rhombohedral Rb₂TiTeO₆ (space group R3)
functional: full matrix elements in PBEsol, on HSE06's bands
hole mobility from full matrix elements: 0.2 cm²/(V s)